Calculations on a film of ZrRuSi on BAs (001) with r2SCAN yield an interface energy E$_{int}$ of 0.83 J m⁻².